First-principles data

1. MnFe14Ga (Cmmm): r2SCAN meta-GGA theoretical energy band gap 0.00 eV
2. PbTiGe2O7 (C2), at the lattice parameters of CaTiGe2O7: DFT (PBEsol) theoretical energy band gap 2.20 eV
3. Li2SrTiO4 (I-42m): sX-LDA theoretical energy band gap 6.61 eV
4. HgBr2 (Pa-3): r²SCAN+rVV10 theoretical energy band gap 0.05 eV [experiment: HgBr2 (Cmc21): band gap 3.5 eV (end member of Hg(Br,I)2 series)]
5. Cd2SnSSe2 (P-3m1): HSE06 hybrid DFT (remark: doubtful) theoretical energy band gap 0.21 eV
6. V4CdO10 (Amm2): PBEsol+DMFT theoretical energy band gap 0.86 eV
7. BeCdGeS3O (P1), under biaxial strain of +1% in the (010) plane: DFT-LDA theoretical energy band gap 1.58 eV
8. MgCdSeTe (R3m), +1% biaxial strain in the (10-10) plane: evGW0@PBEsol theoretical energy band gap 1.82 eV
9. Mg2Rh3As (R-3m): r2SCAN meta-GGA theoretical energy band gap 0.00 eV
10. Mg4In2O6(O2) (Cm): r2SCAN meta-GGA theoretical energy band gap 1.91 eV
11. Rb2LiYF6 (Fm-3m): HSE06 hybrid DFT theoretical energy band gap 9.35 eV
12. AcRh2Al5 (Immm): r2SCAN meta-GGA theoretical energy band gap 0.00 eV
13. Cs2CaI3Br (Immm): HSE06 hybrid DFT theoretical energy band gap 5.08 eV
14. CdZn2S3 (I-4m2): PBE0 theoretical energy band gap 3.44 eV
15. Au3ScO6 (P-1): HSE06 hybrid DFT theoretical energy band gap 2.54 eV
16. RbF5 (I41/amd): r2SCAN meta-GGA theoretical energy band gap 1.36 eV
17. Cu2SiSe2S (Cmc21): DFT (PBEsol) theoretical energy band gap 0.73 eV
18. Ni2AsP (P21/c): HSE06 hybrid DFT theoretical energy band gap 0.00 eV
19. sulvanite-type Cu3TaS4 (P-43m): GW (G0W0@HSE06) (remark: doubtful: the step to a band edge, which was taken from another method's bands, may not hold here) theoretical energy band gap 3.13 eV [experiment: band gap 2.75 eV (sulvanite)]
20. CsPF6 (R-3): HSE06 hybrid DFT theoretical energy band gap 9.99 eV
21. ZrV2Pd4As4 (Pm): HSE06 hybrid DFT theoretical energy band gap 0.00 eV
22. Sr2LaBiO6 (P21/c): HSE06 hybrid DFT theoretical energy band gap 3.49 eV
23. HfW2VC4 (P4/mmm), at the lattice parameters of HfTa2VC4: HISS theoretical energy band gap 0.00 eV
24. Cu16CdZn7Si7PoTe32 (Cm): HSEsol theoretical energy band gap 0.80 eV